DFT results

Formula; Space group; Method; Remark; Result
monoclinic LaTl3Br6; P2_1/c; r2SCAN+rVV10; -; "volume of the conventional unit cell 721.0 Å³; number of formula units Z 2; volume per atom 36.05 Å³"
orthorhombic Al6NbTi; Cmmm; DFT-PBEsol; -; "volume of the conventional unit cell (48 atoms) 749.8 Å³; volume per atom 15.62 Å³"
double perovskite TaLa2LiO6; -; DFT (r2SCAN); -; "volume of the conventional unit cell 258.6 Å³; number of atoms in the cell 20"
orthorhombic Ni6CoCa2P4; Pmn2_1; DFT-PBE; -; volume of the conventional unit cell (26 atoms) 347.6 Å³
orthorhombic InK3SbAs; Pmc2_1; DFT (r2SCAN); -; "volume of the conventional unit cell 389.4 Å³; number of formula units Z 2"
Na2NiSe2; C2/m; DFT (r2SCAN); -; volume of the conventional unit cell (20 atoms) 448.2 Å³
monoclinic Cr3NbTa4C4; Pm; DFT-PBEsol; -; "volume of the conventional unit cell (Z = 1) 145.6 Å³; volume per atom 12.13 Å³"
RbCaAs; P4/nmm; r2SCAN+rVV10; -; "volume of the conventional unit cell (6 atoms) 206.3 Å³; volume per atom 34.39 Å³"
orthorhombic TiAlFeO5; Cmc2_1; r2SCAN+U; -; "volume of the conventional unit cell 345.9 Å³; number of atoms in the cell 32"
Mn2CoNiGe2; P-6m2; DFT-PBEsol; -; "volume of the conventional unit cell 71.50 Å³; number of atoms in the cell 6; volume per atom 11.92 Å³"
cubic AlGaC; F-43m; PBE+D3; -; "volume of the conventional unit cell 166.8 Å³; number of formula units Z 4"
tetragonal ZnPtRhTa; I-4m2; DFT-PBEsol; -; volume of the conventional unit cell (Z = 2) 117.0 Å³
hexagonal MoSe2; P-6m2; r2SCAN+rVV10; -; "volume of the conventional unit cell (9 atoms) 191.5 Å³; volume per atom 21.28 Å³"
rhombohedral ScBiSe2Te; R3m; PET-MAD-S 1.6+D3(BJ) (machine-learned potential); -; volume of the conventional unit cell (hexagonal axes, 15 atoms) 418.7 Å³
cubic InSc3O; Pm-3m; DFT (r2SCAN); -; "volume of the conventional unit cell 87.72 Å³; number of formula units Z 1"
Ba2Ag2S3O; Fmmm; HSEsol; -; volume of the conventional unit cell (32 atoms) 740.3 Å³
NbW; Fd-3m; r2SCAN+D3(BJ); -; "volume of the conventional unit cell (Z = 8) 264.4 Å³; volume per atom 16.52 Å³"
trigonal Sn3C2Si3; P3m1; DFT-PBEsol; -; "volume of the conventional unit cell 141.5 Å³; number of formula units Z 1"
Ga3PSb2; Imm2; DFT (LDA); -; "volume of the conventional unit cell (12 atoms) 298.1 Å³; volume per atom 24.84 Å³"
rhombohedral La2MgSiO6; R-3; GAM; -; volume of the conventional unit cell (hexagonal axes, Z = 3) 344.7 Å³
LiLu2Sb3; P63/mmc; r2SCAN+rVV10; -; "volume of the conventional unit cell (Z = 2) 319.1 Å³; volume per atom 26.59 Å³"
orthorhombic Ni2Co2ScMg; Imm2; r2SCAN+rVV10; -; "volume of the conventional unit cell (12 atoms) 158.8 Å³; volume per atom 13.23 Å³"
tetragonal InScEr2O; P4/mmm; HSEsol; doubtful; "volume of the conventional unit cell 96.51 Å³; number of formula units Z 1"
monoclinic CrAuTe2; Cm; DFT-PBEsol; not the ground state; volume of the conventional unit cell (8 atoms) 197.8 Å³